First-principles data

C4H8Cl2CoO2 in C2/c (at 300 K) was studied in r²SCAN+rVV10, where its frequency below which heat is carried (50%) equals 47 cm-1.
Within r2SCAN, orthorhombic Ca₃OSi in Pnma (T/K = 300) is found to have a frequency below which heat is carried (50%) of 98 cm-1 and a frequency below which heat is carried (90%) of 282 cm-1.
Within r2SCAN, KNa2AuO2 in Pnnm (at 300 K) is found to have a frequency below which heat is carried (50%) of 45 cm-1 and a frequency below which heat is carried (90%) of 181 cm-1.
trigonal AsCrO₆Ti in P3̄1c (T/K = 600) was studied in r²SCAN+U, where its frequency below which heat is carried (50%) equals 94 cm-1 and its frequency below which heat is carried (90%) equals 250 cm-1.
alpha-PbO2-type zinc(II) fluoride (T/K = 300) was studied in r2SCAN, where its frequency below which heat is carried (50%) equals 69 cm-1 and its frequency below which heat is carried (90%) equals 219 cm-1.
Within r2SCAN, hexagonal O₉Si₃SnSr in P6̄c2 (T/K = 600) is found to have a frequency below which heat is carried (50%) of 56 cm-1 and a frequency below which heat is carried (90%) of 323 cm-1.
tetragonal CrO₆SbZr in P4₂nm (T/K = 300) was studied in r²SCAN+U, where its frequency below which heat is carried (50%) equals 82 cm-1 and its frequency below which heat is carried (90%) equals 213 cm-1.
Within r2SCAN, Ca6Sn2NF in Fm-3m (at 300 K) is found to have a frequency below which heat is carried (50%) of 66 cm-1 and a frequency below which heat is carried (90%) of 142 cm-1.